Calculated properties

| crystal | symmetry | case | method | result |
|---|---|---|---|---|
| Ca$_{0.369}$Sr$_{0.631}$O | Fm-3m | configurationally random alloy | r2SCAN meta-GGA | mean Ca–O NN distance 2.47 Å; mean Sr–O NN distance 2.55 Å |
| B$_{0.969}$Ga$_{0.031}$P | F-43m | configurationally random alloy | r2SCAN meta-GGA | mean B–P NN distance 1.97 Å; mean Ga–P NN distance 2.21 Å |
| Ga$_{1.958}$Lu$_{0.042}$O$_{3}$ | C2/m | configurationally random alloy | r2SCAN meta-GGA | mean Ga–O NN distance 1.94 Å; mean Lu–O NN distance 2.18 Å |
| BP0.754As0.246 | F-43m | random alloy | r2SCAN meta-GGA | mean B–P NN distance 1.97 Å; mean B–As NN distance 2.05 Å |
| CuAl$_{0.875}$In$_{0.125}$S$_{2}$ | I-42d | configurationally random alloy | r2SCAN meta-GGA | mean Al–S NN distance 2.27 Å; mean In–S NN distance 2.46 Å |
| LuNi$_{0.25}$Fe$_{0.75}$O$_{3}$ | Pnma | configurationally random alloy | r²SCAN+U | mean Ni–O NN distance 1.97 Å; mean Fe–O NN distance 2.01 Å |
| La$_{0.25}$Bi$_{0.75}$VO$_{4}$ | I4$_{1}$/amd | configurationally random alloy | r2SCAN meta-GGA | mean La–O NN distance 2.50 Å; mean Bi–O NN distance 2.45 Å |